DFT results

Within r²SCAN+U, LiVP2O7 (space group P21) is found to have an entropy of lattice vibrations at 100 K of 32 J/(mol K), an entropy of lattice vibrations at 200 K of 97 J/(mol K), an entropy of lattice vibrations at 298 K of 157 J/(mol K), an entropy of lattice vibrations at 600 K of 302 J/(mol K) and an entropy of lattice vibrations at 1000 K of 429 J/(mol K).
Within r²SCAN+rVV10, amorphous 53.6Ta$_2$O$_5$-20Nb$_2$O$_5$-18.2ZrO$_2$-8.2Ga$_2$O$_3$ (mol%) (remark: a learned potential made the glass) is found to have a S$_{vib}$(300 K) of 2.42 k_B per atom and a ZPE of 71.4 meV per atom.
Sr$_2$PdCu (space group R3m) was studied in r²SCAN+rVV10, where its E$_{hull}$ equals 22 meV per atom, its cohesive energy equals 3.43 eV atom⁻¹, its density of states at the Fermi level equals 0.66 per eV per atom, its bare linear specific-heat coefficient γ$_b$ equals 6.24 mJ/(mol K²) and its volumetric mass density equals 4.53 g/cm3.
Within r²SCAN, Sc$_2$GaSi$_2$ (space group P4/mbm) is found to have an E$_{hull}$ of 34 meV per atom, a cohesive energy of 4.73 eV atom⁻¹, a density of states at the Fermi level of 0.29 per eV per atom, a bare linear specific-heat coefficient γ$_b$ of 3.45 mJ/(mol K²) and a volumetric mass density of 4.14 g/cm3.
Within r²SCAN, TiV8 (space group C2/m) is found to have a cohesive energy of 4.68 eV atom⁻¹, a density of states at the Fermi level of 1.15 per eV per atom, a bare linear specific-heat coefficient γ$_b$ of 24.30 mJ/(mol K²) and a volumetric mass density of 5.95 g/cm3.
Within r²SCAN, La8RuIn3 (space group P63mc) is found to have an E$_{hull}$ of 0.0 meV per atom, a cohesive energy of 4.23 eV atom⁻¹, a density of states at the Fermi level of 0.55 per eV per atom, a bare linear specific-heat coefficient γ$_b$ of 15.6 mJ/(mol K²) and a volumetric mass density of 6.74 g/cm3.
Within r²SCAN, Ta$_5$W (space group C2/m) is found to have an E$_{hull}$ of 11 meV per atom, a cohesive energy of 7.99 eV atom⁻¹, a density of states at the Fermi level of 1.03 per eV per atom, a bare linear specific-heat coefficient γ$_b$ of 14.58 mJ/(mol K²), a volumetric mass density of 17.07 g/cm3 and a spin-orbit-corrected formation energy per atom of -0.033 eV atom⁻¹.
Within r²SCAN, Fe$_{59}$B$_{29}$Sc$_{12}$ metallic glass (remark: a learned potential made the glass) is found to have a S$_{vib}$(300 K) of 2.80 k_B per atom and a ZPE of 54.1 meV per atom.
Within a learned potential, harmonic, at constant volume, without any electrons' part, on a structure that the potential relaxed and DFT didn't, Hf$_2$Al$_3$ (space group Fdd2) is found to have a constant-volume heat capacity C$_V$ at 298 K (MLIP, harmonic approximation) of 112.5 J/(mol K).
Within PBEsol+DMFT, IrMn (space group P4/mmm) is found to have a Sommerfeld coefficient of 21.70 mJ/(mol K²).
Y2Ni2O7 (space group Fd-3m) was studied in a learned potential, quasi-harmonic to first order, at constant pressure, without any electrons' part, on a structure that the potential relaxed and DFT didn't, where its constant-pressure heat capacity at 300 K from a machine-learning potential equals 204 J/(mol K).
Hf$_2$MnAl$_3$ (space group P6$_3$/mmc) was studied in r²SCAN, where its E$_{hull}$ equals 0.0 meV per atom, its cohesive energy equals 4.94 eV atom⁻¹, its density of states at the Fermi level equals 0.46 per eV per atom, its bare linear specific-heat coefficient γ$_b$ equals 6.48 mJ/(mol K²), its volumetric mass density equals 8.05 g/cm3 and its spin-orbit-corrected formation energy per atom equals -0.491 eV atom⁻¹.